When Ba3 Ga1 N3 (space group Pnma) (temperature: 900, bands: hse06, carriers: electrons, doping: 19) is calculated with AMSET without the carriers' screening of phonons (r²SCAN's bands fitted to HSE06's, with spin-orbit coupling), the mobility of electrons at 900 K by AMSET is 13 cm²/(V s), the mobility of electrons at 900 K by AMSET along the second-best axis is 14 cm²/(V s), the share of polar phonons in the pure crystal's scattering of electrons at 900 K is 96 %, the rate at which polar phonons scatter electrons in the pure crystal at 900 K is 336.9 per ps, the mobility with 10¹⁹ electrons per cm³ at 900 K by AMSET is 12 cm²/(V s) and the conductivity with 10¹⁹ electrons per cm³ at 900 K by AMSET is 19 S/cm.
We ran AMSET without the carriers' screening of phonons (r²SCAN's bands fitted to HSE06's, with spin-orbit coupling) on Cu2 Te4 Tl2 Zr1 (space group C222) and found that its mobility of electrons at 900 K by AMSET is 7 cm²/(V s), its peak power factor with electrons at 900 K by AMSET is 6.4 μW/(cm K²), its Seebeck coefficient with 10¹⁹ electrons per cm³ at 900 K by AMSET is -414 μV/K, its peak figure of merit with electrons at 900 K for an assumed lattice is 0.43, its mobility of electrons at 900 K by AMSET along the second-best axis is 6 cm²/(V s) and its rate at which polar phonons scatter electrons in the pure crystal at 900 K is 394.5 per ps.